Simulation summary

r²SCAN+U gives delafossite CuCoO2 in R-3m a shear modulus of 74 GPa and a Young's modulus of 199 GPa.
r2SCAN gives Cu3CoSe4 in No. 215 a magnetic moment of 0.00 μB/atom.
r²SCAN+rVV10 gives Fm-3m CoSi2(111) on Fm-3m NaH(100) (remark: this method failed a lab check: work of separation) a work of separation of 0.748 J/m².
r2SCAN gives Ag6ClF5 in No. 12 a mean Bader charge (Ag) of 0.72 e, a mean Bader charge (Cl) of -0.56 e and a mean Bader charge (F) of -0.75 e.
r²SCAN+rVV10 gives C3H18N9O8Ta in No. 7 a mean Bader basin volume (Ta) of 8.9 Å³, a mean Bader basin volume (C) of 4.6 Å³, a mean Bader basin volume (O) of 14.1 Å³, a mean Bader basin volume (N) of 17.6 Å³ and a mean Bader basin volume (H) of 2.7 Å³.
r²SCAN shifted to the HSE06 gap+SOC predicts that BiAsN in Cm has a computed onset above band gap of 0.19 eV, an onset of direct absorption at 10 per μm of 1.37 eV, a direct absorption at 589 nm of 19 per μm and an efficiency of an ideal solar cell 0.5 μm thick by direct absorption of 14.5 %.
r²SCANh, of the electrons alone, at long wavelengths predicts that Ti2PoO6 in No. 62 has a refractive index of 2.511 and a birefringence of 0.047.
r2SCAN predicts that Ca2Au2Al6Si3 in I4mm has a permittivity at 633 nm (ε1) of 4.7 and a permittivity at 633 nm (ε2) of 23.
r2SCAN predicts that SnGeSTe in No. 160 has a volume of 26.9 Å³/atom.
r2SCAN gives LaCoSi3 (100) in No. 107 (terminated by LaCoSi3 over LaCoSi3) an outer atoms move out from slab middle (La) of -0.02 Å and an outer atoms move out from slab middle (Co) of -0.16 Å.
r2SCAN predicts that HfZr3C2 in No. 164 has a nearest neighbours (Hf–C) of 2.27 Å and a nearest neighbours (Zr–C) of 2.30 Å.
r2SCAN predicts that Ti9TaPd17 in No. 107 has a density of states within about 0.4 eV of the Fermi level of 0.668 states/eV per atom.
vdW-DF-cx+U gives CdHg3ZnSe5 in Imm2 (at 2 GPa) a volume of 26.6 Å³/atom.
r2SCAN predicts that LaIrGe in No. 62 has a mean interband ε2 from 800 to 2500 nm of 43.
r2SCAN gives ScRh6Ga5 in No. 65 a mean interband ε2 from 800 to 2500 nm of 22.
B3LYP gives NaBaP3O9 in No. 19 (with r2SCAN cell and atomic positions) a computed band gap of 7.74 eV.